Calculated properties

r²SCAN+rVV10 run on Ag3BiSe4 [Cm] finished: net moment per formula unit = 0.00 μB
HISS run on MnNi6Ga [P-6m2] (remark: another spin order may be lower) finished: net moment per formula unit = 8.45 μB
r2SCAN meta-GGA run on Re7B3 [P6_3mc] finished: magnetic moment = 0.00 μB/formula unit
r2SCAN meta-GGA run on Li2CaN [P3m1] finished: magnetic moment per formula unit = 0.00 μB